Computed values

DFT-r2SCAN run on Mg4Ir2In5 (P2/m, #10) finished: density of states at the Fermi level with spin-orbit coupling = 0.38 per eV per atom
DFT-r2SCAN run on BaNiNp2S4 (Cmcm, #63) finished: density of states at the Fermi level with spin-orbit coupling = 0.14 per eV per atom
DFT-r2SCAN run on cubic Laves phase PuNi2 (Fd-3m, #227) finished: density of states at the Fermi level with spin-orbit coupling = 0.80 per eV per atom
DFT-r2SCAN run on Sr3Ag2Sn2 (Pbcm, #57) finished: density of states at the Fermi level with spin-orbit coupling = 0.05 per eV per atom
DFT-r2SCAN run on TiTa3 (P4/mmm, #123) finished: density of states at the Fermi level with spin-orbit coupling = 1.31 per eV per atom, atomization energy per atom with SOC = 6.75 eV per atom
DFT-r2SCAN run on Ti2PdPt (P4/mmm) finished: density of states at the Fermi level with spin-orbit coupling = 0.73 per eV per atom
DFT-r2SCAN run on Ca2NiPt3Al4 (P-4m2) finished: density of states at the Fermi level with spin-orbit coupling = 0.48 per eV per atom, atomization energy per atom with SOC = 4.79 eV per atom
DFT-r2SCAN run on Ti2Pd2Au3 (C2/m, #12) finished: density of states at the Fermi level with spin-orbit coupling = 0.53 per eV per atom
DFT-r2SCAN run on Sr2GdCu2IrO8 (P4/mmm, #123) finished: density of states at the Fermi level with spin-orbit coupling = 0.35 per eV per atom
DFT-r2SCAN run on LaTaGe3 (P63/mmc, #194) finished: density of states at the Fermi level with spin-orbit coupling = 0.46 per eV per atom
DFT-r2SCAN run on Fe2PtGa (F-43m) finished: density of states at the Fermi level with spin-orbit coupling = 0.48 per eV per atom
DFT-r2SCAN run on Ta3V8Au (P3m1, #156) finished: density of states at the Fermi level with spin-orbit coupling = 0.90 per eV per atom
DFT-r2SCAN run on Sr2Ni3CuSn4 (P-4m2, #115) finished: density of states at the Fermi level with spin-orbit coupling = 0.49 per eV per atom
DFT-r2SCAN run on Ca3ZnAl3Sn2 (P-62m) finished: density of states at the Fermi level with spin-orbit coupling = 0.34 per eV per atom
DFT-r2SCAN run on Ag2CuTe2S6 (C2/m) finished: density of states at the Fermi level with spin-orbit coupling = 0.30 per eV per atom
DFT-r2SCAN run on ScFe4Sb12 (Im-3) finished: density of states at the Fermi level with spin-orbit coupling = 0.27 per eV per atom
DFT-r2SCAN run on Pt2Si3 (P63/mmc) finished: density of states at the Fermi level with spin-orbit coupling = 0.25 per eV per atom, atomization energy per atom with SOC = 5.38 eV per atom
r2SCAN+rVV10 run on Ca6Au2NS (P21/c) finished: density of states at the Fermi level with spin-orbit coupling = 0.70 per eV per atom
DFT-r2SCAN run on YSn (Pnma, #62) finished: density of states at the Fermi level with spin-orbit coupling = 0.44 per eV per atom
DFT-r2SCAN run on TaNi12Sn3 (P4/mmm, #123) finished: density of states at the Fermi level with spin-orbit coupling = 0.22 per eV per atom
DFT-r2SCAN run on Mg2IrSi (P63/mmc, #194) finished: density of states at the Fermi level with spin-orbit coupling = 0.19 per eV per atom, atomization energy per atom with SOC = 4.25 eV per atom
DFT-r2SCAN run on MnAu2Zn (Fm-3m, #225) finished: density of states at the Fermi level with spin-orbit coupling = 0.34 per eV per atom
DFT-r2SCAN run on Ta4Mo3Mn (P4/mmm, #123) finished: density of states at the Fermi level with spin-orbit coupling = 0.55 per eV per atom
DFT-r2SCAN run on MnAu14In (Amm2, #38) finished: density of states at the Fermi level with spin-orbit coupling = 0.30 per eV per atom